Simulation summary

NaCuFe$_{2}$S$_{4}$ (I-42m, #121) was studied in r²SCAN, where its magnetic moment equals 0.00 μB per formula unit. Within r²SCAN, AlF$_{3}$ (Cmmm, #65) is found to have a magnetic moment of 0.00 μB per formula unit. Within r²SCAN, Ni$_{3}$Pd$_{13}$ (Amm2, #38) is found to have a magnetic moment of 7.39 μB per formula unit. YMgPS (P3m1) was studied in r²SCAN, where its magnetic moment equals 0.00 μB per formula unit. Within r²SCAN+rVV10, IrTe$_{6}$F$_{3}$ (R-3c, #167) is found to have a magnetic moment of 0.00 μB per formula unit. SrI2 (Pnma) was studied in r²SCAN+rVV10, where its magnetic moment equals 0.00 μB per formula unit. MgGd3Co8 (R3m) was studied in PBE+U (remark: another spin order may be lower), where its magnetic moment equals 12.70 μB per formula unit. LiPb$_{2}$NbO$_{5}$ (P4mm, #99) was studied in r²SCAN, where its magnetic moment equals 0.00 μB per formula unit.